Pb2ZnCdK4 in C2/m
functional: r²SCAN+rVV10
net moment: 0.00 μB per atom

Ni4CaP2 in P4_2/mnm
functional: r2SCAN meta-GGA
volume: 12.7 Å³ per atom

AlYN2 in P3m1, (0001)-plane biaxial strain: +1.5%
functional: HSE06@PBE
theoretical band gap: 2.92 eV

Sb2O3 (antimony trioxide) in Pccn
functional: r²SCAN, averaged at 300 K
mean hole mass: 1.26 mₑ

GdPdSb in P63mc
functional: r2SCAN meta-GGA
density: 9.32 g/cm³
energy above competing phases: 43 meV/atom
cohesive energy: 4.71 eV/atom
states at Fermi level: 0.10 per eV per atom

TiAlRbO4 in P2_1/m
functional: r²SCAN+rVV10
bulk modulus: 94 GPa

CoNiKF6 in P4/nmm
functional: r²SCAN+U
density: 3.71 g/cm³

Be2FeP2O8 in P-3
functional: r²SCAN+U
remark: the magnetic order is undecided
largest atomic moment: 3.56 μB
magnetisation: 0.35 T
lead of parallel spins over the best other order: 0.0 meV per magnetic atom